Au₃In₄N₅Sr₈ in Immm; r2SCAN meta-GGA; ε″ (interband, 3 eV) 12; ε″ (interband, 5 eV) 4.0
ZrMnGe in P4/nmm; r2SCAN meta-GGA; ε″ (interband, 0.5 eV) 22; ε″ (interband, 0.75 eV) 22; ε″ (interband, 1 eV) 26; ε″ (interband, 1.25 eV) 25; ε″ (interband, 1.5 eV) 25; ε″ (interband, 2 eV) 18
U2SbO2 in I4/mmm; r2SCAN meta-GGA; ε″ (interband, 3 eV) 8.2; ε″ (interband, 5 eV) 7.0
Cu₂GaHf in P6₃/mmc; r2SCAN meta-GGA; ε″ (interband, 3 eV) 16; ε″ (interband, 5 eV) 10
AsC₂Sc₄Sn in P6̄m2; r2SCAN meta-GGA; ε″ (interband, 3 eV) 8.6; ε″ (interband, 5 eV) 7.9
NTlYb₃ in Pm3̄m; r2SCAN meta-GGA; ε″ (interband, 3 eV) 13; ε″ (interband, 5 eV) 5.8
In₃La₃Ru₂ in C2/m; r2SCAN meta-GGA; ε″ (interband, 3 eV) 14; ε″ (interband, 5 eV) 8.1
I₅PtTl₂ in Fmmm; r2SCAN+rVV10; ε″ (interband, 3 eV) 3.2; ε″ (interband, 5 eV) 4.0
Al₅Ba₂Ca₃Sn in P6̄m2; r2SCAN meta-GGA; ε″ (interband, 3 eV) 12; ε″ (interband, 5 eV) 4.9
Cu₃Sc₂Si in P6₃/mmc; r2SCAN meta-GGA; ε″ (interband, 3 eV) 11; ε″ (interband, 5 eV) 8.5
Au₃NiY₄ in Pmm2; r2SCAN meta-GGA; ε″ (interband, 0.5 eV) 74; ε″ (interband, 0.75 eV) 58; ε″ (interband, 1 eV) 37; ε″ (interband, 1.25 eV) 27; ε″ (interband, 1.5 eV) 20; ε″ (interband, 2 eV) 14
AgCl₃FK₂ in Immm; r2SCAN+rVV10; ε″ (interband, 3 eV) 0.84; ε″ (interband, 5 eV) 0.02
Ge₄Hf₅ in P6₃/mcm; r2SCAN meta-GGA; ε″ (interband, 3 eV) 14; ε″ (interband, 5 eV) 12
La2Ru2GaSn in Cm; r2SCAN meta-GGA; ε″ (interband, 0.5 eV) 34; ε″ (interband, 0.75 eV) 38; ε″ (interband, 1 eV) 29; ε″ (interband, 1.25 eV) 25; ε″ (interband, 1.5 eV) 22; ε″ (interband, 2 eV) 21
Cd₃Sc in P6₃/mmc; r2SCAN meta-GGA; ε″ (interband, 0.5 eV) 87; ε″ (interband, 0.75 eV) 64; ε″ (interband, 1 eV) 35; ε″ (interband, 1.25 eV) 28; ε″ (interband, 1.5 eV) 19; ε″ (interband, 2 eV) 14
AuCu₂Pd in Fm3̄m; r2SCAN meta-GGA; ε″ (interband, 3 eV) 8.5; ε″ (interband, 5 eV) 4.9